DFT results

Within r²SCAN, intermetallic ScRuZn in Cmcm is found to have a bulk modulus of 140 GPa. lithium yttrium selenide (LiYSe2) in R-3m was studied in PET-OMAD-S (machine-learned potential), where its bulk modulus equals 43 GPa. Within r²SCAN, intermetallic Sr2Pd3Hg in R-3m is found to have a bulk modulus of 79 GPa. Within r²SCAN+rVV10, thallium sesquichloride in R-3 is found to have a bulk modulus of 17 GPa. intermetallic MgPd in P4/mmm was studied in r²SCAN, where its bulk modulus equals 105 GPa. Within r²SCAN, NaH3SeO5 in Cc is found to have a bulk modulus of 27 GPa. alpha-titanium in P63/mmc (under 5 GPa) was studied in PBEsol, where its bulk modulus equals 137 GPa. Experimentally, Ti (hcp, P63/mmc) at ambient pressure has a bulk modulus of 110 GPa. intermetallic Zr3ScRu4 in Im-3m was studied in PBEsol, where its bulk modulus equals 191 GPa. sodium barium osmium oxide (NaBaOs2O6) in P4/mmm was studied in r²SCAN, where its bulk modulus equals 202 GPa. BaAlGeH in P3m1 was studied in PET-OMAD-S (machine-learned potential), where its bulk modulus equals 47 GPa. Within PBEsol, NaPAsI in P4mm is found to have a bulk modulus of 16 GPa. GaBNP in P3m1 was studied in PET-OMAD-S (machine-learned potential), where its bulk modulus equals 160 GPa.